With rev-vdW-DF2, we obtain for SrGe₅Te₆ (C2/m) a conventional cell volume (Z = 2) of 709.0 Å³.
Calculations on D023 ZrAl₃ with DFT (PBEsol) yield a conventional cell volume of 273.1 Å³, a number of atoms in the cell of 16 and a volume per atom of 17.07 Å³.